Computed values

Task: estimate the r2SCAN result for BaReH9 in Cmcm.
Answer: elastic constant (C11) 52.7 GPa, elastic constant (C12) 20.3 GPa, elastic constant (C13) 21.9 GPa, elastic constant (C22) 49.6 GPa, elastic constant (C23) 26.3 GPa and elastic constant (C33) 62.8 GPa

Task: estimate the r2SCAN result for InAs3O9 in Cc.
Answer: strongest infrared line 855 cm-1, strongest infrared line's intensity 1144 km/mol, total infrared intensity 7753 km/mol and highest polar longitudinal frequency 1008 cm-1

Q: What does r2SCAN+rVV10 give for CsPbI2F in P4/mmm?
A: The energy above hull is 82 meV/atom, the cohesive energy is 3.19 eV/atom, the density is 5.22 g/cm³ and the formation energy with spin-orbit coupling is -1.592 eV/atom.

Q: What does r2SCAN give for a (0001)-oriented V2Ta2BaO11 surface in No. 166 (terminated by half a plane of Ba, with O beneath)?
A: The surface energy is 0.56 J/m2.

Q: What does r2SCAN give for AgNi2Sb in No. 225 (fixed Ni2CuSb cell)?
A: The density of states within about 0.2 eV of the Fermi level is 0.429 states/eV per atom, the mean Fermi velocity is 7.406 10⁵ m/s, the largest spin moment on one atom is 0.000 μB, the Drude plasma energy (mean over directions) is 7.031 eV and the resistivity times mean free path, ρλ (mean over directions) is 7.588 10⁻¹⁶ Ω m².

Q: What does r2SCAN+U shifted to the HSE06 gap give for MgFeVP4O14 in No. 1?
A: The calculated onset above band gap is 0.01 eV, the onset of direct absorption at 10 per μm is 4.70 eV, the direct absorption at 589 nm is 0.00 per μm and the efficiency of an ideal solar cell 0.5 μm thick by direct absorption is 9.5 %.

Q: What does r2SCAN give for BaTiSeS2 in C2221?
A: The permittivity at 633 nm (ε1) is 11 and the permittivity at 633 nm (ε2) is 6.2.

Q: What does B3LYP give for ordered CsNa0.5Li0.5Te0.25Se0.75 in No. 42 (6 GPa)?
A: The lowest optical phonon at the zone centre (negative if imaginary) is 52.85 cm⁻¹.

Task: estimate the r2SCAN+rVV10 result for InRbO2 in No. 166 (uniaxial strain ε = -1.5% along [0001]).
Answer: calculated band gap 2.79 eV

Q: What does r2SCAN give for BeRbH3 in No. 14?
A: The mean Bader basin volume (Rb) is 28.9 Å³, the mean Bader basin volume (Be) is 2.2 Å³ and the mean Bader basin volume (H) is 14.8 Å³.

Q: What does a dielectric-dependent hybrid + spin-orbit coupling give for the β-AlInxGa1−xO3 (x = 0.25)/β-Al0.25In0.25Ga1.5O3 heterojunction on a (010) β-Al0.25In0.25Ga1.5O3 substrate (remark: this method failed a lab check: barrier for holes)?
A: The hole barrier from the first layer into the second is -0.083 eV.

Task: estimate the r2SCAN result for Sn2Ni3Zr2 in No. 160.
Answer: plasma frequency 2.17 eV, rms Fermi velocity 2.71 ×10⁵ m/s, resistivity times mean free path 29.0 ×10⁻¹⁶ Ω m², lowest plasma frequency 2.16 eV, highest plasma frequency 2.21 eV and resistivity times mean free path along best axis 27.8 ×10⁻¹⁶ Ω m²

Q: What does DD-RSH-CAM give for a Li monovacancy in AlLiSi2O6 in No. 15 (remark: further charges may be stable)?
A: The transition level above valence band (0/-1) is 2.61 eV and the transition level below conduction band (0/-1) is 7.36 eV.

Q: What does r2SCAN+rVV10 give for SnPBr in P41?
A: The mean surface energy of the equilibrium shape is 0.21 J/m², the flatness of the equilibrium shape is 1 and the formation energy of a 5 nm particle is -0.327 eV per atom.

Task: estimate the r2SCAN+U result for TiVP2O8 in No. 1.
Answer: net moment 0.08 μB/atom

Task: estimate the r2SCAN result for Ag5RbF8 in No. 12.
Answer: nearest neighbours (Ag–F) 2.15 Å and nearest neighbours (Rb–F) 2.95 Å

Task: estimate the r2SCAN+rVV10 result for C6H4ClIO in No. 14.
Answer: energy of formation -0.13 eV/atom

Task: estimate the r2SCAN result for RuCoNb in No. 194.
Answer: mean interband ε2 from 800 to 2500 nm 34

Q: What does r2SCAN give for YCuGa4 in Cmcm?
A: The electrons per atom (filled shells, Y 4d) is 2.2, the band centre from the Fermi level (filled shells, Y 4d) is -2.89 eV, the electrons per atom (filled shells, Cu 3d) is 9.7, the band centre from the Fermi level (filled shells, Cu 3d) is -4.21 eV, the electrons per atom (filled shells, Ga 4s) is 1.1 and the band centre from the Fermi level (filled shells, Ga 4s) is -6.58 eV.

Task: estimate the HSE06 result for BiAgCaSr in No. 216 (remark: doubtful).
Answer: calculated smallest direct gap 0.392 eV

Task: estimate the r2SCAN+rVV10, against HSE06's band edges result for interstitial Co in ordered Ga0.5Al0.5Sb in No. 115.
Answer: defect's donor level, below the conduction-band bottom 0.51 eV and defect's deepest level, from the nearer band edge 0.51 eV

Task: estimate the r2SCAN result for Pd4ScLa in No. 63.
Answer: interband ε2 (3 eV) 17 and interband ε2 (5 eV) 7.8

Q: What does r2SCAN+rVV10 give for Cs3SbSe4 in No. 62?
A: The electron mass (along b) is 0.45 m_e, the electron mass (along c) is 1.1 m_e and the electron mass (along a) is 1.2 m_e.

Task: estimate the r2SCAN+rVV10 result for InBiRb2Te4 in No. 121.
Answer: nearest neighbours (In–Te) 2.84 Å, nearest neighbours (Bi–Te) 3.04 Å and nearest neighbours (Rb–Te) 3.69 Å